ordered GaP0.6Sb0.4 (R3m), +2% biaxial strain parallel to (11-20) / PET-OMat-S (machine-learned potential) / strain energy per atom: 7.588 meV per atom / ⟨σ∥⟩ (tension positive): 2.403 GPa
Ce5Li5Si4N12 (P-4b2) / DFT (r2SCAN) / energy separation to the next valence band of the same spin: 0.00 eV / separation of the valence-band edges of the two spin channels: 2.42 eV
Ag17CaBa (R3m) / DFT (r2SCAN) / ωp: 4.39 eV / Fermi-surface rms average of vF: 7.37 ×10⁵ m/s / ρ·λ: 20.2 ×10⁻¹⁶ Ω m² / smallest intraband plasma frequency: 4.18 eV / max. plasma freq.: 4.80 eV / figure of merit ρλ along the optimal transport axis: 18.2 ×10⁻¹⁶ Ω m²
CaSc2O4 (Cmcm) / evGW0@PBEsol / calculated min. direct gap: 5.510 eV